When Ca4Ir (I4_1/amd) is calculated with r²SCAN, the colour CIELAB (L*) is 75, the colour CIELAB (a*) is 7, the colour CIELAB (b*) is 5 and the colour CIELAB (C*) is 8.
We ran r²SCAN on barium disilicate (C2/c) and found that its mean Bader charge (Ba) is 1.69 e, its mean Bader charge (Si) is 3.33 e and its mean Bader charge (O) is -1.67 e.
We ran r²SCAN on Ti3Zn2In2 (Cmmm) and found that its field gradient Vzz (Zn) is 3.48 ×10²¹ V/m², its field gradient's asymmetry (Zn) is 0.71, its quadrupole coupling size (Zn) is 10.3 MHz, its highest NQR line (Zn) is 2.85 MHz, its field gradient Vzz (In) is -11.6 ×10²¹ V/m² and its field gradient's asymmetry (In) is 0.39.
When Sr3CaMnTi3O12 (Pma2) is calculated with r²SCAN+U, the volume is 11.5 Å³/atom.
We ran r²SCAN with HSE06 band edges on a Ni-for-Zn substitution in ZnBeSi2N4 (I-4) and found that its zero phonon line (electron capture at charge +1) is 3.18 eV, its relaxation energy (electron capture at charge +1) is 0.50 eV, its mean phonon energy (electron capture at charge +1) is 90 meV, its lower bound on the Huang Rhys factor (electron capture at charge +1) is 5.6, its classical barrier to nonradiative capture (electron capture at charge +1) is 3.58 eV and its emission peak if radiative (electron capture at charge +1) is 2.68 eV.
When the (110) face of CaMgYZn (P4mm) (slab thickness = 12.6 Å) is calculated with HSE, the calculated band gap is 0.00 eV.
When La4IrSe2S (P2/m) is calculated with r²SCAN+rVV10, the absorption of a small sphere in water (400 to 700 nm) is 10 μm²/μm³ and the absorption of a small sphere in water (700 to 1350 nm) is 13 μm²/μm³.
When CsRbGd2O4 (P-6m2) is calculated with r²SCAN, the energy above hull is 1 meV/atom, the cohesive energy is 5.44 eV/atom and the density is 6.74 g/cm³.
We ran HSE on Ti3WO8 (Immm) and found that its net moment is 0.17 μB/atom.
We ran r²SCAN on Y8C3OS4 (R-3m) and found that its shear modulus is 80.2 GPa, its Young's modulus is 195 GPa, its Poisson ratio is 0.21, its density is 4.99 g/cm³, its hydrostatic bulk modulus is 113 GPa and its universal anisotropy index is 0.16.
When the (100) face of BaLaS2F (P4/nmm) (slab thickness = 4.2 Å) is calculated with r²SCAN, the surface electron affinity is 2.99 eV.
When Hf2Pt2InBi (I-42d) is calculated with r²SCAN, the rms displacement at 298 K (Hf, c) is 0.065 Å, the rms displacement at 298 K (Hf, perpendicular to c) is 0.065 Å, the rms displacement at 298 K (Pt, c) is 0.067 Å, the rms displacement at 298 K (Pt, perpendicular to c) is 0.067 Å, the rms displacement at 298 K (In, c) is 0.070 Å and the rms displacement at 298 K (In, perpendicular to c) is 0.072 Å.
When MgScON (P4/mmm) is calculated with r²SCAN, the strongest infrared line is 292 cm-1, the strongest infrared line's intensity is 2681 km/mol, the total infrared intensity is 5785 km/mol and the highest polar longitudinal frequency is 714 cm-1.
We ran GGA-PBEsol on a neutral native Al interstitial in In3Ga3AlSb7 (P1) (28-atom supercell) and found that its calculated gap between filled and empty levels is 0.000 eV.
When a dilute Co solute in ZrTi5C3 (C2/m) is calculated with r²SCAN, the heat of solution of Co is 0.78 eV, the heat of solution of Co at saturation is 1.60 eV and the change of volume by one atom of Co is 10.1 Å³.
We ran DSH on CCl3F3Si (C2/m) (P = 2 GPa) and found that its calculated band gap is 10.36 eV.
When Y2Fe3Rh (P6_3/mmc) is calculated with r²SCAN, the nearest neighbours (Fe–Fe) is 2.59 Å, the nearest neighbours (Fe–Rh) is 2.67 Å and the nearest neighbours (Y–Rh) is 3.05 Å.
When L12 Mn3Ir (Pm-3m) is calculated with r²SCAN, the elastic constant (C11) is 219 GPa, the elastic constant (C12) is 106 GPa and the elastic constant (C44) is 132 GPa.
We ran r²SCAN+rVV10 on cesium hexaiodotitanate (Fm-3m) and found that its elastic constant (C11) is 20.3 GPa, its elastic constant (C12) is 11.1 GPa and its elastic constant (C44) is 10.5 GPa.
We ran r²SCAN with HSE06 band edges on a Cl-for-O substitution in yttrium oxytungstate (P2_12_12_1) (Wyck. 4a, frac. coords. 0.18 0.64 0.82, most defect-favoring growth limit) (remark: further charges may be stable) and found that its formation energy with Fermi level in mid gap is 0.18 eV.
When the Dy 3d core level of dysprosium sesquioxide (P-3m1) (reference: dysprosium, in space group 194) is calculated with r²SCAN, the binding energy shift is -0.65 eV, the initial state part of the shift is -3.20 eV and the screening part of the shift is 2.54 eV.
When holes in Be2SnSiP4 (I-4) is calculated with r²SCAN + spin-orbit coupling, the Seebeck coefficient at 900 K (doping 1e+18 per cm³) is 649 μV/K, the Seebeck coefficient at 900 K (doping 1e+19 per cm³) is 455 μV/K, the Seebeck coefficient at 900 K (doping 1e+20 per cm³) is 267 μV/K and the Seebeck coefficient at 900 K (doping 1e+21 per cm³) is 120 μV/K.
When the (100) face of WMo3 (P4/mmm) (terminated by a half-occupied layer of Mo over WMo) is calculated with r²SCAN, the outer atoms move out from slab middle (Mo) is -0.23 Å.
When Hf2AgN (Cmcm) is calculated with r²SCAN (remark: metallic, and in good metals electrons carry most of the heat), the bulk over shear modulus is 2.10, the longitudinal sound speed is 4.54 km/s, the transverse sound speed is 2.45 km/s, the mean sound speed is 2.74 km/s, the Debye temperature is 326 K and the minimum lattice thermal conductivity is 0.84 W/(m K).